We ran r2SCAN+rVV10 with HSE06 band edges on the point defect H$_\text{i}$ in Na$_3$NdSc$_2$Te$_6$ [C2/m] (remark: further charges may be stable; 4f levels left out) and found that its (1-/1+) thermodynamic transition level above the valence band edge is 0.62 eV and its (1-/1+) thermodynamic transition level below the conduction band edge is 0.90 eV.
We ran r2SCAN meta-GGA on Hf$_2$Co$_3$Si$_4$ [Cmce] and found that its resistivity–mean free path product along the worst axis is 29.5 ×10⁻¹⁶ Ω m².
We ran HSE06 hybrid DFT on MgPdO$_3$ (10$\bar{1}$4) [R3c] (top layer half a plane of O, then O and Mg, from the bulk band edges) and found that its valence band maximum below the vacuum level is 8.03 eV.
When Zr2AgNi3In2 [P-4m2] (-1.5% uniaxial strain along [001]) is calculated with r2SCAN meta-GGA, the theoretical energy band gap is 0.00 eV.
We ran r2SCAN shifted to the HSE06 gap on CaTiO$_3$ [Cmcm] and found that its refractive index n along [100] at λ = 589 nm is 2.32, its refractive index along the b axis at 589 nm is 2.32 and its refractive index for 589 nm light polarised parallel to the c-axis is 2.31. In the lab, CaTiO3 (perovskite, Pnma) shows a refractive index of 2.38 (at 589 nm, single value) and a refractive index of 2.34 (mean index).
When interstitial Cl (Cl$_\text{i}$) diffusion in corundum Al$_2$O$_3$ (q=+1) is calculated with RPA+ on r2SCAN's orbitals (remark: this method missed its lab check), the migration energy for three-dimensional diffusion is 1.76 eV.
We ran r2SCAN+rVV10 with HSE06 band edges on As on P's site in In4As3P [Pmm2] (in the growth that favours it most) and found that its defect formation energy at the valence band maximum (q = 0) is 0.03 eV.
We ran r2SCAN+rVV10 on YAu$_4$P$_2$F [P1] and found that its volume per atom is 18.1 Å3/atom.
We ran r2SCAN+rVV10 on cubic K (110) deposited on monoclinic Y$_2$Si$_2$O$_7$ (110) (remark: this method failed a lab check: work of separation) and found that its ideal work of separation is 0.437 J m⁻².
We ran r2SCAN meta-GGA on amorphous Fe70B24W6 (remark: a learned potential made the glass) and found that its dens. is 8.313 g cm⁻³, its ⟨CN⟩ is 12.09, its average nearest-neighbor bond length is 2.467 Å and its formation energy is 0.030 eV atom⁻¹.
We ran r2SCAN with HSE06 band edges on the point defect Sr$_\text{Mg}$ in SrMg$_2$N$_2$ [P$\bar{3}$m1] (at the chemical potential limit most favorable to the defect) and found that its defect formation enthalpy with the Fermi energy at midgap is 1.59 eV.
When Ba$_2$Ag$_2$S$_2$Se [C2/m] is calculated with HSE06 hybrid DFT, the cell length a is 15.08 Å, the lattice constant b is 4.454 Å, the unit-cell parameter c is 6.308 Å, the crystallographic density D$_x$ is 5.175 g cm⁻³, the mean nearest-neighbor separation is 2.730 Å and the β angle of the conventional unit cell is 106.3 degrees.
We ran r2SCAN+rVV10 on hexagonal LaGa$_2$ (10$\bar{1}$2) deposited on orthorhombic InPO$_4$ (112) and found that its closest atomic contact across the interface is 2.04 Å and its interface dipole is -2.91 eV.
When the point defect F$_\text{O}$ in AgNO$_3$ [R3c] is calculated with r2SCAN with HSE06 band edges, the (0/1+) thermodynamic transition level above the valence band edge is 0.95 eV, the (0/1+) thermodynamic transition level below the conduction band edge is 2.63 eV, the (1-/0) thermodynamic transition level above the valence band edge is 1.54 eV and the (1-/0) thermodynamic transition level below the conduction band edge is 2.04 eV.
When Ni$_8$As$_2$P [Immm] is calculated with r2SCAN meta-GGA, the interband imaginary permittivity ε″ at 3 eV is 11 and the interband imaginary permittivity ε″ at 5 eV is 6.2.
We ran r2SCAN meta-GGA on BaSrAuGeSi$_2$ [Fmmm] and found that its CIELAB lightness is 71, its CIE 1976 a* coordinate is -2, its CIELAB yellow-blue coordinate b* is 0.00 and its chroma (C*$_{ab}$) is 2.